According to r²SCAN+rVV10, monoclinic Ba6PtP (C2/m) has an EFG asymmetry parameter η at the P site of 0.15.
According to HSE06 + spin-orbit coupling, hexagonal Rb3Sb (P63/mmc) has an intrinsic Seebeck coefficient at 600 K with DOS scattering of -393 μV K⁻¹ and an intrinsic Seebeck coefficient at 900 K with DOS scattering of -240 μV K⁻¹.
According to DFT (r2SCAN), cubic TaCo4Pd (F-43m) has a C_abs/V of a small sphere in water (400–700 nm) of 12 μm²/μm³ and a C_abs/V of a small sphere in water (700–1350 nm) of 3.8 μm²/μm³.
At the r²SCAN+rVV10+SOC level, hexagonal BaO (P6_3mc) shows a calculated minimum direct band gap of 2.849 eV. In the lab, BaO (NaCl type, Fm-3m) shows a smallest direct gap of 3.98 eV (single crystal, 2 K, direct gap at X point).
According to WC, rhombohedral AgBiSe2 (at 6 GPa) (remark: doubtful: the gap is so narrow that the bands may be crossed or inverted) has a calculated minimum direct band gap of 0.809 eV.
According to DFT (r2SCAN), monoclinic Hf3Zr2Sn2 (C2/m) has a ΔHf of -0.34 eV per atom.
According to hybrid DFT (HSE06), triclinic ordered ScTe0.5Se1.5 (P1) (-4.5% biaxial strain in the (010) plane, other dimensions held) has a calculated minimum direct band gap of 0.966 eV.
At the hybrid DFT (HSE06) level, rhombohedral SrPtF6 (R-3) shows a calculated energy gap of 4.96 eV.
According to DFT (r2SCAN), monoclinic CaPt2SnSb (P2_1/m) has a Sb 5s orbital occupancy per atom of 1.7, an EF-referenced center of mass of the occupied Sb 5s partial DOS of -10.25 eV, a Sb 5p orbital occupancy per atom of 3.7 and an EF-referenced center of mass of the occupied Sb 5p partial DOS of -4.08 eV.
At the DFT (r2SCAN) level, a P interstitial defect in tetragonal Mo2Si (I4/mcm) shows an Eb of one added P atom of -2.69 eV, a partial atomic volume of a single added P atom of 17.7 Å³ and a M_tot(host cell + one P atom) − M_tot(host cell) of 0.00 μB.
According to DFT (r2SCAN), orthorhombic Ca3Cu4Ge4 (Immm) has a wavelength of the reflectance dip of 580 nm and a reflectivity at the dip of 34 %.
At the DFT (PBEsol) level, tetragonal TiNbBi (P4/nmm) (remark: doubtful: the average over energy may be far from the value at the Fermi level itself, and can even change the other way) shows a density of states N(E) averaged over approximately EF ± 0.4 eV of 0.706 states/eV per atom.